Simulation summary

Within r2SCAN+rVV10, Cs₃GaSe₃ (space group P2₁/c) is found to have a S_vib(50 K) of 84.0 J/(mol K), a S_vib(100 K) of 170.1 J/(mol K), a S_vib(200 K) of 278.6 J/(mol K), a S_vib(298 K) of 345.1 J/(mol K), a S_vib(600 K) of 465.5 J/(mol K) and a S_vib(1000 K) of 554.4 J/(mol K).

CuRhO₃ (space group Cmmm) was studied in r2SCAN, where its formation energy relative to the convex hull equals 46 meV/atom, its cohesive energy equals 4.41 eV atom⁻¹, its DOS at EF equals 0.60 per eV per atom, its γ_bare equals 7.05 mJ/(mol K²) and its density equals 6.87 g/cm^3.

Within r2SCAN, Hf₂ZrN₂ (space group R3̄m) is found to have a formation energy relative to the convex hull of 0.0 meV/atom, a cohesive energy of 7.21 eV atom⁻¹, a DOS at EF of 0.27 per eV per atom, a γ_bare of 3.20 mJ/(mol K²), a density of 11.24 g/cm^3 and a SOC-corrected formation energy of -1.616 eV atom⁻¹.

Within r2SCAN+rVV10, amorphous Sn46Ga34In20 oxide (remark: a learned potential made the glass) is found to have a lattice vibrational entropy at 300 K of 2.39 k_B per atom and an E_ZPE of 68.2 meV/atom.

Within PBEsol+DMFT, NiAsS (space group Pmn2₁) is found to have a γ of 5.841 mJ/(mol K²).

Within LDA, cubic K₂SiH₆ (space group Fm3̄m) (remark: doubtful) is found to have a mean linear expansion coefficient α at 300 K of 32.23 10⁻⁶/K, an average Grüneisen parameter at 300 K of 1.549, a Cp (300 K) of 107.82 J/(mol K) and an absolute entropy at 298.15 K of 117.54 J/(mol K).

AlAsO₄ (space group Cmmm) was studied in r2SCAN, where its S_vib(50 K) equals 1.2 J/(mol K), its S_vib(100 K) equals 8.4 J/(mol K), its S_vib(200 K) equals 37.2 J/(mol K), its S_vib(298 K) equals 69.6 J/(mol K), its S_vib(600 K) equals 150.6 J/(mol K) and its S_vib(1000 K) equals 220.8 J/(mol K).

Fe₂Rh₃Zn (space group P4/mmm) was studied in r2SCAN, where its formation energy relative to the convex hull equals 0.0 meV/atom, its cohesive energy equals 4.88 eV atom⁻¹, its DOS at EF equals 0.21 per eV per atom, its γ_bare equals 3.00 mJ/(mol K²) and its density equals 10.05 g/cm^3.

Within r2SCAN+rVV10, NaSnSb (space group P6₃mc) is found to have a formation energy relative to the convex hull of 0.0 meV/atom, a cohesive energy of 2.77 eV atom⁻¹, a DOS at EF of 0.03 per eV per atom, a γ_bare of 0.18 mJ/(mol K²), a density of 4.68 g/cm^3 and a SOC-corrected formation energy of -0.308 eV atom⁻¹.

LaAuPd₂ (space group R3m) (same cell size and shape as LaAuCu₂) was studied in PBEsol+DMFT, where its γ equals 3.912 mJ/(mol K²).

NaRhAs (space group P2₁3) was studied in PBEsol+DMFT, where its γ equals 5.436 mJ/(mol K²).

Within PBEsol+DMFT, an IrCoAl₂(110) slab (space group P4/mmm) (6.2 Å slab) is found to have a γ of 11.356 mJ/(mol K²).

HfZrFe₄ (space group F4̄3m) was studied in r2SCAN, quasi-harmonic to first order, at constant pressure, with the electrons' part, if any, where its CP (r²SCAN, T = 300 K) equals 142.2 J/(mol K).

Within r2SCAN, ZrNbMn₂ (space group P4/mmm) is found to have a formation energy relative to the convex hull of 157 meV/atom, a cohesive energy of 4.62 eV atom⁻¹, a DOS at EF of 0.91 per eV per atom, a γ_bare of 8.60 mJ/(mol K²) and a density of 7.01 g/cm^3.

Within r2SCAN, Li4Sr3Ge2N6 (space group C2/m) is found to have a S_vib(50 K) of 22 J/(mol K), a S_vib(100 K) of 80 J/(mol K), a S_vib(200 K) of 200 J/(mol K), a S_vib(298 K) of 303 J/(mol K), a S_vib(600 K) of 528 J/(mol K) and a S_vib(1000 K) of 711 J/(mol K).

Within r2SCAN+rVV10, amorphous Zn19Te81 oxide (remark: a learned potential made the glass) is found to have a lattice vibrational entropy at 300 K of 2.95 k_B per atom and an E_ZPE of 60.5 meV/atom.

Within PBEsol+DMFT, a ScNbC₂(112̄0) slab (space group P6₃/mmc) (4.8 Å slab) is found to have a γ of 5.288 mJ/(mol K²).

MgMn₃Se₄ (space group Pmn2₁) was studied in r2SCAN+rVV10, where its heat capacity Cv at 50 K equals 68.0 J/(mol K), its heat capacity Cv at 100 K equals 128.0 J/(mol K), its heat capacity Cv at 200 K equals 174.4 J/(mol K), its heat capacity Cv at 298 K equals 187.2 J/(mol K), its heat capacity Cv at 600 K equals 196.8 J/(mol K) and its heat capacity Cv at 1000 K equals 198.4 J/(mol K).

Within r2SCAN, Ni₃Pt₇Cu₂ (space group Fmmm) is found to have a formation energy relative to the convex hull of 26 meV/atom, a cohesive energy of 5.25 eV atom⁻¹, a DOS at EF of 0.74 per eV per atom, a γ_bare of 21.0 mJ/(mol K²), a density of 16.88 g/cm^3 and a SOC-corrected formation energy of -0.111 eV atom⁻¹.

Within r2SCAN, Ti₅Ta₅P₆ (space group Amm2) is found to have a formation energy relative to the convex hull of 81 meV/atom, a cohesive energy of 6.20 eV atom⁻¹, a DOS at EF of 0.58 per eV per atom, a γ_bare of 21.9 mJ/(mol K²), a density of 9.50 g/cm^3 and a SOC-corrected formation energy of -0.986 eV atom⁻¹.

LiAu₄Al (space group C2/m) was studied in r2SCAN, where its formation energy relative to the convex hull equals 22 meV/atom, its cohesive energy equals 3.52 eV atom⁻¹, its DOS at EF equals 0.25 per eV per atom, its γ_bare equals 3.48 mJ/(mol K²), its density equals 14.22 g/cm^3 and its SOC-corrected formation energy equals -0.385 eV atom⁻¹.

Within a learned potential, harmonic, on a structure that the potential relaxed and DFT didn't, Pb₃SbF₉ (space group P4/nmm) is found to have a MLIP ratio of the top to the bottom of the first phonon gap (1 if gapless) of 1.22, a ZPE (MLIP) of 34.5 meV/atom and a vibrational entropy at 298 K by a learned potential of 455 J/(mol K).

Within r2SCAN+U, MgMnV(PO₄)₂F₂ (space group P1̄) is found to have a heat capacity Cv at 50 K of 32 J/(mol K), a heat capacity Cv at 100 K of 98 J/(mol K), a heat capacity Cv at 200 K of 198 J/(mol K), a heat capacity Cv at 298 K of 256 J/(mol K), a heat capacity Cv at 600 K of 330 J/(mol K) and a heat capacity Cv at 1000 K of 356 J/(mol K).

NiBi₂ (space group C2/m) (uniaxially strained by +1.6% along [001]) was studied in PBEsol+DMFT, where its γ equals 3.741 mJ/(mol K²).

SrCo₂In₅ (space group Immm) was studied in r2SCAN, where its formation energy relative to the convex hull equals 134 meV/atom, its cohesive energy equals 3.03 eV atom⁻¹, its DOS at EF equals 0.29 per eV per atom, its γ_bare equals 5.36 mJ/(mol K²) and its density equals 7.12 g/cm^3.

γ-CuTi-type TiAg was studied in PBEsol+DMFT, where its γ equals 1.952 mJ/(mol K²).

MoPdPt (space group Pmmn) was studied in r2SCAN, where its formation energy relative to the convex hull equals 14 meV/atom, its cohesive energy equals 5.38 eV atom⁻¹, its DOS at EF equals 0.66 per eV per atom, its γ_bare equals 4.68 mJ/(mol K²), its density equals 14.7 g/cm^3 and its SOC-corrected formation energy equals -0.236 eV atom⁻¹.

Within r2SCAN, quasi-harmonic to first order, at constant pressure, with the electrons' part, if any, V₅S₈ (space group C2/m) is found to have a CP (r²SCAN, T = 300 K) of 294 J/(mol K).

Within PBEsol, La₂AsTe (space group P4/mmm) is found to have an absolute entropy at 298.15 K of 167.20 J/(mol K).

a NbPt₂(110) slab (space group I4/mmm) (7.2 Å slab) was studied in PBEsol+DMFT, where its γ equals 4.296 mJ/(mol K²).

Within PBEsol+DMFT, Ti₂Co₃IrPt₂ (space group C2/m) is found to have a γ of 26.864 mJ/(mol K²).

Ca2NiCoSi4O12 (space group C2) was studied in r2SCAN+U, where its heat capacity Cv at 50 K equals 32 J/(mol K), its heat capacity Cv at 100 K equals 120 J/(mol K), its heat capacity Cv at 200 K equals 256 J/(mol K), its heat capacity Cv at 298 K equals 336 J/(mol K), its heat capacity Cv at 600 K equals 438 J/(mol K) and its heat capacity Cv at 1000 K equals 474 J/(mol K).